r²SCAN+rVV10 gives SrAu2BiSb (P2_1/m, monoclinic) an abs(CQ) for Bi of 415 MHz, a frequency of the uppermost Bi NQR line of 68.8 MHz, a Vzz at the Sb nucleus of -6.70 ×10²¹ V/m², an asymmetry parameter of the electric field gradient at Sb of 0.58, an abs(CQ) for Sb of 88.0 MHz and a frequency of the uppermost Sb NQR line of 24.9 MHz.
r²SCAN+rVV10 predicts that ScCr2Te4 (C2/m, monoclinic) has an abs(CQ) for Cr of 3.03 MHz and a frequency of the uppermost Cr NQR line of 1.52 MHz.
r2SCAN predicts that Ca2Au2Ge (C2/c, monoclinic) has an abs(CQ) for Ge of 19.6 MHz and a frequency of the uppermost Ge NQR line of 3.20 MHz.
r²SCAN+U gives Ca2ZrMoO6 (P-1) an abs(CQ) for Zr of 18.6 MHz, a frequency of the uppermost Zr NQR line of 5.45 MHz, a Vzz at the Mo nucleus of -11.7 ×10²¹ V/m², an asymmetry parameter of the electric field gradient at Mo of 0.15, an abs(CQ) for Mo of 6.20 MHz and a frequency of the uppermost Mo NQR line of 1.85 MHz.